DFT results

Q: What does r²SCAN give for MnCa3N3 [No. 63]?
A: The unit cell volume is 425.6 Å³ and the number of atoms in the cell is 28.